Computed values

crystal & symmetry & method & estimated Eu²⁺ Stokes shift [eV] & estimated Eu(II) PL linewidth at T = 300 K [meV] \\
\hline
Ba$_4$NaB$_3$N$_6$ & Im$\bar{3}$m & an estimate of the light of Eu²⁺ (r2SCAN+U ΔSCF and a learned potential's force constants for a structure that it relaxed and DFT didn't) & 0.42 & 267 \\